Simulation summary

| Crystal | Symmetry | Theory | Result |
|---|---|---|---|
| In4BSb2As3 | #160 | DFT (PBEsol) | volume of the conventional unit cell (hexagonal axes) 833.3 Å³; number of formula units Z 3 |
| GdAuSb2 | #129 | DFT (PBEsol) | volume of the conventional unit cell (8 atoms) 188.0 Å³ |
| Ti3Sb | #223 | r²SCAN+SOC | volume of the conventional unit cell (8 atoms) 140.7 Å³ |
| pyrite-type CdS2 | - | HSEsol | volume of the conventional unit cell 246.6 Å³; number of atoms in the cell 12 |
| Ca2OSe | I-42d | DFT (PBEsol) | volume of the conventional unit cell 338.9 Å³; number of atoms in the cell 16 |
| BaCu2SnSe4 (barium copper tin selenide) | #40 | MACE-MPA-0 (machine-learned potential) | volume of the conventional unit cell (Z = 4) 875.1 Å³ |
| CaCo7Si3 | #129 | DFT (r2SCAN) | volume of the conventional unit cell 281.6 Å³; number of formula units Z 2 |
| Rh2Be | #139 | DFT (r2SCAN) | volume of the conventional unit cell 70.02 Å³; number of atoms in the cell 6; volume per atom 11.67 Å³ |
| Tc2FeSb | #225 | DFT (PBE) | volume of the conventional unit cell (Z = 4) 243.4 Å³ |
| InTh5Te4 | #51 | optB88-vdW | volume of the conventional unit cell (Z = 2) 578.8 Å³ |
| MoInO4 | #65 | BEEF-vdW | volume of the conventional unit cell 150.4 Å³; number of atoms in the cell 12 |
| NaLi4BaSb3 | #123 | r²SCAN+rVV10 | volume of the conventional unit cell 213.2 Å³; number of formula units Z 1 |
| Fr2VOF5 | I4mm | PET-MAD-S 1.6 (machine-learned potential) | volume of the conventional unit cell 367.6 Å³; number of formula units Z 2 |
| HfAg5 | #123 | DFT (PBEsol) | volume of the conventional unit cell 104.0 Å³; number of formula units Z 1 |
| LaFe | R-3m | MACE-MPA-0 (machine-learned potential) | volume of the conventional unit cell (hexagonal axes, Z = 6) 311.3 Å³; volume per atom 25.94 Å³ |
| Zr3TeO8 | Pca21 | DFT (r2SCAN) | volume of the conventional unit cell 604.8 Å³; number of formula units Z 4 |
| cubic GaV4S8 | - | AM05 | volume of the conventional unit cell (52 atoms) 863.2 Å³ |
| Cu2Ga2Te3Se | #5 | HSEsol | volume of the conventional unit cell 404.5 Å³; number of formula units Z 2 |
| AlGa3Sb3P | R3m | DFT (r2SCAN) | volume of the conventional unit cell (hexagonal axes, 24 atoms) 638.9 Å³ |
| CaSn2P2 | #166 | r²SCAN+rVV10 | volume of the conventional unit cell (hexagonal axes) 364.2 Å³; number of formula units Z 3 |
| Hf2GeSiO8 | Cmmm | DFT (PBEsol) | volume of the conventional unit cell (24 atoms) 252.0 Å³ |
| CaCuO2 | Cmcm | DFT-LDA | volume of the conventional unit cell 190.7 Å³; number of atoms in the cell 16 |
| alpha-LiAlO2 | R-3m | rigid-ion Morse (force field) | volume of the conventional unit cell (hexagonal axes) 95.33 Å³; number of atoms in the cell 12 |
| Zn3GaAlO6 | #160 | SevenNet-0 (machine-learned potential) | volume of the conventional unit cell (hexagonal axes) 370.9 Å³; number of atoms in the cell 33 |